Simulation summary

When a Ta-on-Sn antisite in SnTa₂O₆ [C2/c] (under the most favorable growth conditions for the defect) is calculated with r2SCAN with HSE06 band edges (remark: further charges may be stable), the formation energy (charge +3, Fermi level at VBM) is -1.39 eV, the formation energy (charge +2, Fermi level at VBM) is -0.11 eV and the formation energy (charge +1, Fermi level at VBM) is 2.12 eV.
When C8H15N3S [P-1] is calculated with r2SCAN+rVV10, the volume is 8.6 Å^3/atom.
When ScSbSe₃ [P2₁/m] is calculated with r2SCAN+rVV10, the hole density-of-states effective mass is 0.71 m0, the hole effective density of states (Nv) at 300 K is 1.5e+19 per cm³ and the energy spacing of the two uppermost valence bands is 0.70 eV.
When BaIrSbO₆ [P312] is calculated with DFT-r2SCAN, the Ba 5p orbital occupancy per atom is 5.9, the VBM-referenced center of mass of the occupied Ba 5p partial DOS is -11.51 eV, the Ir 5d orbital occupancy per atom is 6.3, the VBM-referenced center of mass of the occupied Ir 5d partial DOS is -4.39 eV, the Sb 5s orbital occupancy per atom is 0.7 and the VBM-referenced center of mass of the occupied Sb 5s partial DOS is -8.63 eV.
When NaNpI₆ [R3̄] is calculated with r2SCAN+rVV10, the in-plane (ab) hole effective mass is 11 m0 and the m_h* along c is 6.9 m0.
When LaTa7O19 [P1] is calculated with DFT-HSE06, the calculated E_g^dir is 4.64 eV, the density is 7.80 g/cm^3 and the signed distance to the hull of all other phases (positive above) is 26 meV/atom.
When CaAg₅In₇ [Imm2] is calculated with DFT-r2SCAN, the volume is 21.9 Å^3/atom.
When Sc₂Te₂S₂O₁₃ [P1̄] is calculated with DFT-r2SCAN, the E_f is -2.03 eV per atom.
We ran DFT-PBEsol on ordered Ga₀.₆Al₀.₄P₀.₈As₀.₂ [R3m] (biaxially strained by +1% in the (0001) plane) and found that its direction-averaged hole mass m_h (harmonic mean) is 0.230 m0, its energy difference ΔE with respect to the unstrained lattice is 2.246 meV/atom and its ⟨σ_∥⟩ (tension positive) is 1.807 GPa.
We ran DFT-r2SCAN on SrAgHg₂F₈ [I4̄m2] and found that its calculated E_gap is 0.11 eV.
We ran HSE06+BSE on KPbF₃ [Pmmn] and found that its ground-state direct-exciton binding energy is 1.313 eV, its excitation energy of the lowest-lying bright excitonic state is 4.016 eV and its 589 nm refractive index with excitonic contributions included is 1.814.
When ThCr2Si2-type HoIr₂Si₂ is calculated with DFT-r2SCAN, the ε_1 at 633 nm is 2.7 and the imaginary dielectric function ε_2(633 nm) is 15.